Calculated properties

Task: estimate the DFT-r2SCAN result for BiGaSr4 in C2/c, no. 15.
Answer: Sr 4d partial density of states at the Fermi level per eV per Sr atom 0.17, Ga 4s partial density of states at the Fermi level per eV per Ga atom 0.024, Ga 4p partial density of states at the Fermi level per eV per Ga atom 0.30, Bi 6s partial density of states at the Fermi level per eV per Bi atom 0.012 and Bi 6p partial density of states at the Fermi level per eV per Bi atom 0.046

Q: What does DFT-r2SCAN give for TiW7 in Im-3m?
A: The Ti 3d partial density of states at the Fermi level per eV per Ti atom is 0.30 and the W 5d partial density of states at the Fermi level per eV per W atom is 0.23.

Task: estimate the DFT-r2SCAN result for PuSi2 in I41/amd.
Answer: Pu 6d partial density of states at the Fermi level per eV per Pu atom 0.21, Pu 5f partial density of states at the Fermi level per eV per Pu atom 0.97 and Si 3p partial density of states at the Fermi level per eV per Si atom 0.084

Task: estimate the DFT-r2SCAN result for Au2MgPt5 in I4/mmm, no. 139.
Answer: Pt 5d partial density of states at the Fermi level per eV per Pt atom 1.15 and Au 5d partial density of states at the Fermi level per eV per Au atom 0.24

Task: estimate the DFT-r2SCAN result for Al4ScV2 in I4/mmm, no. 139.
Answer: Sc 3d partial density of states at the Fermi level per eV per Sc atom 0.74, V 3d partial density of states at the Fermi level per eV per V atom 0.51 and Al 3p partial density of states at the Fermi level per eV per Al atom 0.14

Task: estimate the DFT-r2SCAN result for Au3Ga4SbSr2 in P-4m2, no. 115.
Answer: Sr 4d partial density of states at the Fermi level per eV per Sr atom 0.35, Au 5d partial density of states at the Fermi level per eV per Au atom 0.080, Ga 4s partial density of states at the Fermi level per eV per Ga atom 0.048, Ga 4p partial density of states at the Fermi level per eV per Ga atom 0.35, Sb 5s partial density of states at the Fermi level per eV per Sb atom 0.037 and Sb 5p partial density of states at the Fermi level per eV per Sb atom 0.25

Q: What does DFT-r2SCAN give for CaNi9Sn2 in P4/mbm?
A: The Ca 3d partial density of states at the Fermi level per eV per Ca atom is 0.18, the Ni 3d partial density of states at the Fermi level per eV per Ni atom is 0.69, the Sn 5s partial density of states at the Fermi level per eV per Sn atom is 0.053 and the Sn 5p partial density of states at the Fermi level per eV per Sn atom is 0.36.

Q: What does DFT-r2SCAN give for As4HfNi4Ti2 in Pm, no. 6?
A: The Hf 5d partial density of states at the Fermi level per eV per Hf atom is 0.22, the Ti 3d partial density of states at the Fermi level per eV per Ti atom is 0.46, the Ni 3d partial density of states at the Fermi level per eV per Ni atom is 0.19, the As 4s partial density of states at the Fermi level per eV per As atom is 0.006 and the As 4p partial density of states at the Fermi level per eV per As atom is 0.067.

Task: estimate the DFT-r2SCAN result for BCLaNi in P4/nmm, no. 129.
Answer: La 5d partial density of states at the Fermi level per eV per La atom 0.29, La 4f partial density of states at the Fermi level per eV per La atom 0.025, Ni 3d partial density of states at the Fermi level per eV per Ni atom 0.37, B 2p partial density of states at the Fermi level per eV per B atom 0.096 and C 2p partial density of states at the Fermi level per eV per C atom 0.10

Task: estimate the DFT-r2SCAN result for Al6Cr in Cmcm, no. 63.
Answer: Cr 3d partial density of states at the Fermi level per eV per Cr atom 1.10 and Al 3p partial density of states at the Fermi level per eV per Al atom 0.20

Task: estimate the DFT-r2SCAN result for Sc3Ir4Al8 in Fm-3m.
Answer: Sc 3d partial density of states at the Fermi level per eV per Sc atom 0.95, Ir 5d partial density of states at the Fermi level per eV per Ir atom 0.31 and Al 3p partial density of states at the Fermi level per eV per Al atom 0.26

Q: What does r2SCAN+rVV10 give for As2Ba2Pt in C2/m, no. 12?
A: The Ba 5d partial density of states at the Fermi level per eV per Ba atom is 0.21, the Pt 5d partial density of states at the Fermi level per eV per Pt atom is 0.50, the As 4s partial density of states at the Fermi level per eV per As atom is 0.013 and the As 4p partial density of states at the Fermi level per eV per As atom is 0.47.